{"compound": "WO₂ (tungsten dioxide)", "space_group": "Fm3̄m, No. 225", "method": "HSE06", "remark": "without LO-TO splitting", "top zone-centre optical mode [1/cm]": 519}
{"compound": "AgSnGaF₆", "space_group": "P3, No. 143", "system": "ε_biax = -0.75% in the (0001) plane", "method": "HSE06+BSE", "lowest direct exciton binding energy [eV]": 2.074, "optical gap (lowest bright exciton) [eV]": 4.502, "refractive index n at 589 nm with electron-hole interaction": 1.916}